Computed values

orthorhombic YRu₂GeC (Cmcm, orthorhombic) by HSE06 => cell volume 307.3 Å³, number of atoms in the cell 20
Al2GaSbAs2 (P1) by r2SCAN => cell volume 297.9 Å³, number of atoms in the cell 12
tetragonal Sc₄BiSb₃Se₄ (I4mm, tetragonal) by PET-OMat-S (machine-learned potential) => cell volume 593.4 Å³, number of atoms in the cell 24
PbZrF6 (Fm-3m) by r2SCAN => cell volume 715.8 Å³, number of atoms in the cell 32, volume per atom 22.37 Å³
hexagonal CaBi₂HfO₆ (P6̄m2, hexagonal) by HSE06 => cell volume 155.5 Å³, number of formula units Z 1
hexagonal Au₂Cu₂InAl (P6̄m2, hexagonal) by PET-OMat-S (machine-learned potential) => cell volume (6 atoms) 96.31 Å³
trigonal Ga₂AlAs₂Sb (P3m1, trigonal) by PET-OMAD-S (machine-learned potential) => cell volume 296.6 Å³, number of atoms in the cell 12
LiInS2 (P3m1) by r2SCAN => cell volume 81.78 Å³, number of formula units Z 1
W2TiCr3 (Amm2) by MS1 => cell volume (Z = 2) 161.9 Å³
trigonal FePtNi (P3m1, trigonal) by PET-OMat-S (machine-learned potential) => cell volume (3 atoms) 39.16 Å³
hexagonal Ga₂AlSb₃ (P6₃mc, hexagonal) by PET-OMat-S (machine-learned potential) => cell volume 361.3 Å³, number of formula units Z 2
6H-BaTiO₃ by rigid-ion Morse (force field) => cell volume 399.3 Å³, number of atoms in the cell 30
monoclinic NaLi₂V₃O₆ (Cm, monoclinic) by r2SCAN => cell volume 207.5 Å³, number of atoms in the cell 24
monoclinic NaRuO₂ (C2/m, monoclinic) by r2SCAN => cell volume (8 atoms) 85.84 Å³
rhombohedral Y₄N₃ (R3̄m, rhombohedral) by r2SCAN+D4 => cell volume (hexagonal axes, 21 atoms) 361.6 Å³, volume per atom 17.22 Å³
trigonal SrHfAs₂O₈ (P3̄m1, trigonal) by r2SCAN => cell volume (Z = 1) 181.3 Å³
cubic TaV₃C₄ (Pm3̄m, cubic) by HISS => cell volume 74.05 Å³, number of atoms in the cell 8
HgNi (Pm-3m) by r2SCAN => cell volume 30.09 Å³, number of formula units Z 1, volume per atom 15.05 Å³
27R-SiC (R3m, rhombohedral) by GFN1-xTB (tight binding) => cell volume (hexagonal axes, 54 atoms) 609.8 Å³
ZrSn2Se6 (P-31m) by r2SCAN+D3(BJ) => cell volume 239.4 Å³, number of formula units Z 1
orthorhombic Ni₃V₂O₈ (Cmce, orthorhombic) by N12 => cell volume 535.8 Å³, number of atoms in the cell 52, volume per atom 10.30 Å³
orthorhombic KSc₂F₇ (Cmmm, orthorhombic) by r2SCAN => cell volume (Z = 2) 279.4 Å³
Bi2SO5 (Pc) by r2SCAN+rVV10 => cell volume 884.5 Å³, number of formula units Z 8, volume per atom 13.82 Å³
trigonal Hf₆(CN₂)C₂N₃ (P3̄m1, trigonal) by r2SCAN => cell volume 166.3 Å³, number of atoms in the cell 14